First-principles data

## Ag2CdSnTe3S (Cm)
r²SCAN+rVV10 results
Wulff area fraction of the main facet family: 27 %